First-principles data

trigonal Ba1 In1 O6 Te1 [P312]
functional: DFT-r2SCAN
cell volume V (9 atoms): 146.8 Å³

tetragonal Fe1 Mn4 N2 Si2 V1 [I422]
functional: PET-OMat-S (machine-learned potential)
cell volume V (Z = 2): 209.6 Å³

rhombohedral S3 Si1 Zn1 [R3c]
functional: DFT-PBE
conventional cell volume (hexagonal axes): 519.7 Å³
number of formula units Z: 6

tetragonal Fe1 Hf2 Mn1 Ru4 [I4/mmm]
functional: DFT-PBEsol
cell volume: 235.0 Å³
number of atoms in the cell: 16

SrNi2Ga2 [Fddd]
functional: DFT-r2SCAN
volume of the conventional unit cell: 745.6 Å³
number of atoms in the cell: 40
volume per atom: 18.64 Å³

trigonal S4 Se1 Zn5 [P3m1]
functional: r2SCAN+rVV10
unit cell volume: 399.2 Å³
number of atoms in the cell: 20

rhombohedral Bi1 K1 S1 Te1 [R3m]
functional: DFT (LDA)
volume of the conventional unit cell (hexagonal axes): 363.1 Å³
number of atoms in the cell: 12

rhombohedral Bi2 Li1 S6 Ta1 [R3]
functional: DFT-r2SCAN
unit cell volume (hexagonal axes, 30 atoms): 702.0 Å³
volume per atom: 23.40 Å³

orthorhombic Al2 Cs1 I7 [Fdd2]
functional: DFT-PBE
unit cell volume: 6942 Å³
number of formula units Z: 8

monoclinic Cd3 Se2 Sn2 Te3 [C2/m]
functional: DFT-HSE06
conventional cell volume (Z = 2): 558.4 Å³

trigonal Mg1 O6 P2 [P-31m]
functional: DFT-r2SCAN
volume of the conventional unit cell: 77.48 Å³
number of formula units Z: 1

trigonal Ag1 Al4 Cu1 [P3m1]
functional: DFT-PBEsol
conventional cell volume: 92.20 Å³
number of atoms in the cell: 6